First-principles data

Formula; Space group; Method; Mixing enthalpy with respect to R3m RaAsH and R3m RaPH [meV per atom]
Ra2AsPH2; Pm; PET-MAD-S 1.6 (machine-learned potential); 4.540